- ScYSe3 [P21/m], on the lattice of ScBiSe3: DFT (r2SCAN) lowest optical-branch frequency at the BZ center (negative for an imaginary mode) 46.47 1/cm
- triclinic Cs₂Mg₅(BF₄)₁₂ [P-1]: DFT (r2SCAN) V/N 15.8 Å3/atom
- tetragonal V₃Al [P4/mmm], -0.8% biaxial strain in the (100) plane: hybrid DFT (HSE06) DOS near E_F (about ±0.2 eV) 0.557 states/eV per atom, ⟨v_F⟩ 3.266 10⁵ m/s, total energy per atom referenced to zero strain 1.789 meV/atom, mean in-plane normal stress in the tension-positive convention -2.597 GPa
- monoclinic AgHg₂GaSeS₃ [Cm]: hybrid DFT (HSE06) enthalpy of formation -0.42 eV per atom